{"compound": "Rb2SmYTe4", "space_group": "P2/m", "method": "r²SCAN+rVV10 shifted to the HSE06 gap", "remark": "4f levels left out", "calculated blueshift of the absorption onset from the bandgap [eV]": 0.82, "direct absorption edge (α = 10 μm⁻¹) [eV]": 2.87, "589 nm absorption coefficient due to k-conserving transitions [per μm]": 0.052, "maximum theoretical PV efficiency for a 0.5-micrometer-thick absorber (direct absorption only) [%]": 7.1}
{"compound": "LiNaGeSe3", "space_group": "Cmcm", "method": "r²SCAN+rVV10 shifted to the HSE06 gap", "calculated blueshift of the absorption onset from the bandgap [eV]": 0.51, "direct absorption edge (α = 10 μm⁻¹) [eV]": 3.22, "589 nm absorption coefficient due to k-conserving transitions [per μm]": 3.6, "maximum theoretical PV efficiency for a 0.5-micrometer-thick absorber (direct absorption only) [%]": 16.8}
{"compound": "InGa2UCl8 (indium gallium uranium chloride)", "space_group": "P2/m", "method": "r²SCAN+rVV10 shifted to the HSE06 gap", "calculated blueshift of the absorption onset from the bandgap [eV]": 0.06, "direct absorption edge (α = 10 μm⁻¹) [eV]": 1.87, "589 nm absorption coefficient due to k-conserving transitions [per μm]": 16, "maximum theoretical PV efficiency for a 0.5-micrometer-thick absorber (direct absorption only) [%]": 27.7}
{"compound": "Sr2TaMoO6 (strontium tantalum molybdenum oxide)", "space_group": "I4/m", "method": "r²SCAN+U shifted to the HSE06 gap", "calculated blueshift of the absorption onset from the bandgap [eV]": 0.92, "direct absorption edge (α = 10 μm⁻¹) [eV]": 3.04, "589 nm absorption coefficient due to k-conserving transitions [per μm]": 0.00, "maximum theoretical PV efficiency for a 0.5-micrometer-thick absorber (direct absorption only) [%]": 4.0}